First-principles data

Re2Si [#12] was studied in r2SCAN, where its conventional cell volume equals 165.2 Å³ and its number of formula units Z equals 4.